Calculated properties

DFT-PBEsol run on Sc2InS in R3m, rhombohedral finished: unit cell volume (hexagonal axes) = 243.7 Å³, number of atoms in the cell = 12